Computed values

Compound  Symmetry  Case  Method  Remark  Result
Sc6Ir5Ga  Immm  -  r2SCAN  -  E_above_hull 13 meV per atom; cohesive energy of the solid 6.25 eV/atom; Fermi-level density of states 0.18 per eV per atom; γ_bare 5.2 mJ/(mol K²); density ρ 10.67 g/cc; energy of formation including the spin-orbit interaction -1.022 eV/atom
YTiPd6  P4/mmm  -  r2SCAN  -  E_above_hull 0.0 meV per atom; cohesive energy of the solid 4.95 eV/atom; Fermi-level density of states 0.25 per eV per atom; γ_bare 4.64 mJ/(mol K²); density ρ 10.1 g/cc
Ca₂N (dicalcium nitride)  R-3m, no. 166  -  r2SCAN+rVV10  -  entropy of lattice vibrations at 50 K 4.2 J/(mol K); entropy of lattice vibrations at 100 K 17.7 J/(mol K); entropy of lattice vibrations at 200 K 48.6 J/(mol K); entropy of lattice vibrations at 298 K 73.2 J/(mol K); entropy of lattice vibrations at 600 K 121.5 J/(mol K); entropy of lattice vibrations at 1000 K 159.0 J/(mol K)
HfRh₄Zn₂Ge  P4/mmm, no. 123  -  r2SCAN  -  E_above_hull 0.0 meV per atom; cohesive energy of the solid 5.12 eV/atom; Fermi-level density of states 0.20 per eV per atom; γ_bare 3.76 mJ/(mol K²); density ρ 11.58 g/cc; energy of formation including the spin-orbit interaction -0.749 eV/atom
Ti₂SiMoC₄  P3m1, no. 156  -  PBEsol+DMFT  -  electronic heat capacity coefficient 10.776 mJ/(mol K²)
CoNiInSb  Pmma, no. 51  +1.5% biaxial strain in the (100) plane  PBEsol+DMFT  -  electronic heat capacity coefficient 25.412 mJ/(mol K²)
CoMn₇  Fm-3m, no. 225  -  PBEsol+DMFT  not the ground state  electronic heat capacity coefficient 54.288 mJ/(mol K²)
CuHg₂AlS₄  I-4, no. 82  -  r2SCAN  -  isochoric molar heat capacity at 50 K 65.6 J/(mol K); isochoric molar heat capacity at 100 K 112.8 J/(mol K); isochoric molar heat capacity at 200 K 163.2 J/(mol K); isochoric molar heat capacity at 298 K 180.8 J/(mol K); isochoric molar heat capacity at 600 K 194.4 J/(mol K); isochoric molar heat capacity at 1000 K 197.6 J/(mol K)
Mn3Co4Ge  I4/mmm  -  r2SCAN, harmonic  -  lattice vibrational entropy (r2SCAN, T = 298 K) 200.0 J/(mol K); highest optical phonon frequency at the Gamma point calculated with r2SCAN without LO/TO splitting 307 cm^-1; r2SCAN imaginary soft-mode frequency (most negative value, 0 if none) 0 cm^-1; lowest zone-center optical phonon frequency from r2SCAN (imaginary modes shown as negative) 179 cm^-1; average phonon frequency (r2SCAN) 227 cm^-1; ZPVE (r²SCAN) 42.1 meV per atom
ErCu₄Au  F-43m, no. 216  -  r2SCAN  4f levels left out  E_above_hull 0.0 meV per atom; Fermi-level density of states 0.54 per eV per atom; γ_bare 7.56 mJ/(mol K²); density ρ 11.86 g/cc; energy of formation including the spin-orbit interaction -0.379 eV/atom
Sc₁₂In₃Al  P4/mmm, no. 123  -  r2SCAN  -  E_above_hull 23 meV per atom; cohesive energy of the solid 4.03 eV/atom; Fermi-level density of states 0.63 per eV per atom; γ_bare 23.8 mJ/(mol K²); density ρ 4.14 g/cc
BaPd2Ge2  P4/nmm  -  r2SCAN  -  E_above_hull 46 meV per atom; cohesive energy of the solid 4.27 eV/atom; Fermi-level density of states 0.52 per eV per atom; γ_bare 6.10 mJ/(mol K²); density ρ 7.78 g/cc
Sr2GaAlSe5  Cmc21  -  r2SCAN+rVV10  -  entropy of lattice vibrations at 50 K 45.0 J/(mol K); entropy of lattice vibrations at 100 K 127.8 J/(mol K); entropy of lattice vibrations at 200 K 253.8 J/(mol K); entropy of lattice vibrations at 298 K 336.6 J/(mol K); entropy of lattice vibrations at 600 K 489.6 J/(mol K); entropy of lattice vibrations at 1000 K 603.0 J/(mol K)
Y₆C₂OS₃  C2/m, no. 12  -  r2SCAN  -  E_above_hull 20 meV per atom; cohesive energy of the solid 6.26 eV/atom; Fermi-level density of states 0.26 per eV per atom; γ_bare 7.3 mJ/(mol K²); density ρ 5.04 g/cc
La₄AlSbN  Cmcm, no. 63  -  r2SCAN+rVV10  -  E_above_hull 100 meV per atom; cohesive energy of the solid 5.02 eV/atom; Fermi-level density of states 0.70 per eV per atom; γ_bare 11.55 mJ/(mol K²); density ρ 5.84 g/cc; energy of formation including the spin-orbit interaction -0.985 eV/atom
ScPd₁₂Bi₃  P4/mmm, no. 123  -  r2SCAN  -  E_above_hull 16 meV per atom; cohesive energy of the solid 4.14 eV/atom; Fermi-level density of states 0.55 per eV per atom; γ_bare 20.6 mJ/(mol K²); density ρ 12.01 g/cc; energy of formation including the spin-orbit interaction -0.346 eV/atom
Nb₂Pb  I4/mmm, no. 139  -  PBEsol+DMFT  -  electronic heat capacity coefficient 3.501 mJ/(mol K²)
RuZrTaN₂  R3m, no. 160  -  PBEsol+DMFT  -  electronic heat capacity coefficient 7.970 mJ/(mol K²)
TaRhFe  P63/mmc  -  PBEsol+DMFT  -  electronic heat capacity coefficient 5.748 mJ/(mol K²)
VGe₂ (vanadium digermanide)  I4/mmm, no. 139  -  PBEsol+DMFT  -  electronic heat capacity coefficient 3.657 mJ/(mol K²)
YScAg2  P4/mmm  -  r2SCAN  -  E_above_hull 8 meV per atom; cohesive energy of the solid 3.76 eV/atom; Fermi-level density of states 0.64 per eV per atom; γ_bare 6.08 mJ/(mol K²); density ρ 6.65 g/cc
V₅Si₃N  P6₃/mcm, no. 193  -  r2SCAN+DMFT at 600 K with a fixed double counting  -  smaller of the magnetic-ion shares of the valence and conduction band edge states in DMFT, taken as 0 when no gap exists or a wide band sets it 0.00 %; electronic heat capacity coefficient by DMFT 18.09 mJ/(mol K²)
NbMn₆Al₆Si₈  C2, no. 5  -  PBEsol+DMFT at 600 K with a fixed double counting  -  smaller of the magnetic-ion shares of the valence and conduction band edge states in DMFT, taken as 0 when no gap exists or a wide band sets it 0.00 %; electronic heat capacity coefficient by DMFT 38 mJ/(mol K²)
TaNbCo₂Al₄  P-4m2, no. 115  -  PBEsol+DMFT  -  electronic heat capacity coefficient 16.240 mJ/(mol K²)
amorphous La₀.₆₄Mg₀.₂₉Si₀.₀₇O₁.₃₉  -  -  r2SCAN+rVV10  a learned potential made the glass  S_vib(300 K) 2.83 k_B per atom; ZPE 58.2 meV per atom
C15 LaCo2  Fd-3m  -  PBEsol+DMFT  -  electronic heat capacity coefficient 19.872 mJ/(mol K²)
RbBe2(BO3)F2  R-3c  -  r2SCAN  -  isochoric molar heat capacity at 50 K 32.4 J/(mol K); isochoric molar heat capacity at 100 K 63.0 J/(mol K); isochoric molar heat capacity at 200 K 107.1 J/(mol K); isochoric molar heat capacity at 298 K 139.5 J/(mol K); isochoric molar heat capacity at 600 K 189.9 J/(mol K); isochoric molar heat capacity at 1000 K 209.7 J/(mol K)
ZrGe₂O₆  C2/c, no. 15  -  r2SCAN  -  isochoric molar heat capacity at 50 K 27.0 J/(mol K); isochoric molar heat capacity at 100 K 69.3 J/(mol K); isochoric molar heat capacity at 200 K 127.8 J/(mol K); isochoric molar heat capacity at 298 K 161.1 J/(mol K); isochoric molar heat capacity at 600 K 202.5 J/(mol K); isochoric molar heat capacity at 1000 K 216.0 J/(mol K)
Sr₆CaHf(BO₃)₆  R-3, no. 148  -  r2SCAN  -  density ρ at T = 300 K 4.40 g/cc; bulk modulus without zero-point or thermal effects 68 GPa; bulk modulus B at 0 K 63 GPa; bulk modulus B at 300 K 58 GPa; isobaric heat capacity at 300 K 560 J/(mol K); specific heat capacity at 300 K 0.509 kJ/(kg K)
Sc₄Si₃Se  Cmcm, no. 63  -  r2SCAN, harmonic, at constant volume  -  r²SCAN-calculated harmonic lattice heat capacity Cv at 298 K 177.6 J/(mol K)
La₃InAl₂  P-3m1, no. 164  -  r2SCAN  -  E_above_hull 72 meV per atom; cohesive energy of the solid 4.02 eV/atom; Fermi-level density of states 0.30 per eV per atom; γ_bare 4.26 mJ/(mol K²); density ρ 5.61 g/cc
Zn₃Al₂  R-3m, no. 166  -  r2SCAN  -  E_above_hull 28 meV per atom; cohesive energy of the solid 2.29 eV/atom; Fermi-level density of states 0.26 per eV per atom; γ_bare 3.05 mJ/(mol K²); density ρ 5.50 g/cc